When the point defect $\mathrm{Sr_{K}}$ in trigonal K$_2$GeF$_6$ (in the growth that favours it most) is calculated with r²SCAN with HSE06 band edges, the formation energy for E$_F$ in the middle of the band gap is -0.70 eV. When C$_6$H$_{14}$Fe$_2$N$_4$O$_4$Se$_2$ in P$\bar{1}$ is calculated with rVV10, the mean atomic volume is 11 Å^3/atom. When YSn in Cmcm is calculated with r2SCAN, the DOS at the Fermi level is 0.48 per eV per atom. When ordered K$_2$CuAs$_{0.5}$Sb$_{0.5}$ in Amm2 (-3% uniaxial strain along [100]) is calculated with HSE06, the longest Sb bond length in the first coordination shell is 2.527 Å. When CS$_2$ in R$\bar{3}$c (at 1 GPa) is calculated with rVV10, the mean atomic volume is 23 Å^3/atom. We ran r2SCAN on AgAuCd$_2$ in Fm$\bar{3}$m and found that its DOS at the Fermi level is 0.24 per eV per atom. We ran r2SCAN on BaRhSn$_5$ in P4/mmm and found that its density of states at the Fermi level with spin-orbit coupling is 0.27 per eV per atom. When amorphous As23Ge5Se72 is calculated with r²SCAN+rVV10 (remark: a learned potential made the glass), the electronic contribution to the dielectric constant is 7.52 and the static relative permittivity is 9.89.